La4NS3 (space group I4/mmm); DFT (r2SCAN); electronic density of states at the Fermi level N(E_F) 0.45 per eV per atom
TiNbSi (space group P-62m); DFT (r2SCAN); electronic density of states at the Fermi level N(E_F) 0.59 per eV per atom